Calculated properties

compound; space group; method; electronic density of states at the Fermi level N(EF) [per eV per atom]
GdB4; P4/mbm; r²SCAN; 0.097